Simulation summary

RaAlInTe4 (space group I222) by r²SCAN+rVV10 → unit cell volume (14 atoms) 528.1 Å³, volume per atom 37.72 Å³
Li2La2Y4Ga (space group I4/mmm) by DFT-r2SCAN → unit cell volume 522.0 Å³, number of atoms in the cell 18
orthorhombic ZrHf₂Nb₂N₅ (space group Imm2, orthorhombic) by DFT-PBEsol → unit cell volume 222.4 Å³, number of formula units Z 2
rhombohedral TiNb₂TaC₃ (space group R3m, rhombohedral) by DFT-r2SCAN → unit cell volume (hexagonal axes) 256.9 Å³, number of formula units Z 3, volume per atom 12.24 Å³
trigonal AuCuAg (space group P3m1, trigonal) by r²SCAN-L → unit cell volume 48.31 Å³, number of formula units Z 1
orthorhombic FeCoPt₂ (space group Cmmm, orthorhombic) by DFT-r2SCAN → unit cell volume (8 atoms) 109.3 Å³, volume per atom 13.66 Å³
Na3Mg2SbS6 (space group C2/m) by DFT-HSE06 → unit cell volume 481.7 Å³, number of formula units Z 2, volume per atom 20.07 Å³
Ni2TlAs2 (space group I4/mmm) by r²SCAN+rVV10 → unit cell volume 191.9 Å³, number of formula units Z 2
monoclinic Na₂WO₂F₄ (space group C2/m, monoclinic) by PET-OMat-S (machine-learned potential) → unit cell volume (18 atoms) 297.8 Å³
orthorhombic KY₂MnO₅ (space group Immm, orthorhombic) by r²SCAN+U → unit cell volume 242.3 Å³, number of atoms in the cell 18
tetragonal cesium tetraphenylborate (space group I4̄2m, tetragonal) by r²SCAN+rVV10 → unit cell volume 1010 Å³, number of formula units Z 2
tetragonal Mn₂Co₂RhSb₂ (space group P4̄m2, tetragonal) by DFT-r2SCAN → unit cell volume (7 atoms) 110.5 Å³
cubic Rb₂TlAuH₆ (space group Fm3̄m, cubic) by WC → unit cell volume 603.4 Å³, number of formula units Z 4
monoclinic BaSrHfZrO₆ (space group P2/m, monoclinic) by DFT-PBE → unit cell volume 146.1 Å³, number of formula units Z 1, volume per atom 14.61 Å³
Mn2Co4AlSn (space group R-3m) by DFT-PBEsol → unit cell volume (hexagonal axes) 287.9 Å³, number of formula units Z 3, volume per atom 12.00 Å³
cubic BaAg₄Sn (space group F4̄3m, cubic) by DFT-PBEsol → unit cell volume 519.6 Å³, number of formula units Z 4, volume per atom 21.65 Å³